DFT results

At the r2SCAN+rVV10 level, ThCs2S3 (No. 12) shows a ΔE_hull of 0.0 meV/atom, a cohesion energy of 4.80 eV atom⁻¹, a ρ of 4.87 g/cm³ and a formation energy with SOC of -1.940 eV atom⁻¹.

At the r2SCAN+U level, WSb3P6O24 (No. 146) shows a ΔE_hull of 45 meV/atom and a ρ of 3.86 g/cm³.

According to r2SCAN+rVV10, cubic Rb2HgC4N4 has a ΔE_hull of 289 meV/atom, a cohesion energy of 4.77 eV atom⁻¹, a ρ of 2.81 g/cm³ and a formation energy with SOC of -0.009 eV atom⁻¹. Measurements on Rb2HgC4N4 (α, R-3c) find a density of 2.881 g/cm³.

According to r2SCAN meta-GGA, MgBiIO6 (No. 149) has a ΔE_hull of 0.0 meV/atom, a cohesion energy of 3.74 eV atom⁻¹, a ρ of 6.49 g/cm³ and a formation energy with SOC of -1.187 eV atom⁻¹.